First-principles data

Formula  Space group  Functional  Result
VO  Cmcm  HSE  cell volume V 157.8 Å³; number of atoms in the cell 16
CrK3O3  I-43m  PBE+U  volume of the conventional unit cell (Z = 8) 1260 Å³
PtY2Te  R3m  r²SCAN  conventional cell volume (hexagonal axes, Z = 3) 328.7 Å³
PtMg2F2  P-3m1  r²SCAN  cell volume V 67.95 Å³; number of atoms in the cell 5
As2SnTeSe4  P1  r²SCAN  unit-cell volume (8 atoms) 268.7 Å³; volume per atom 33.59 Å³
Cd3PtBa4  Im-3m  r²SCAN+rVV10  unit cell volume (Z = 2) 538.7 Å³
AlRhBr6  C2  DFT-LDA  conventional cell volume 394.5 Å³; number of atoms in the cell 16; volume per atom 24.65 Å³
Pb3SeTe2  P3m1  GGA-PBE  unit cell volume 265.0 Å³; number of atoms in the cell 6
Pb2SbAsO4I2  Amm2  rSCAN  cell volume (Z = 2) 426.9 Å³
Al3InGa2Te6  Cm  PET-OMat-S (machine-learned potential)  unit cell volume 642.3 Å³; number of formula units Z 2; volume per atom 26.76 Å³
TaZr3C4  Pm-3m  MACE-MPA-0 (machine-learned potential)  volume of the unit cell 100.8 Å³; number of atoms in the cell 8; volume per atom 12.59 Å³
Ni4GeSi  P-6m2  r²SCAN  cell volume V 66.48 Å³; number of formula units Z 1; volume per atom 11.08 Å³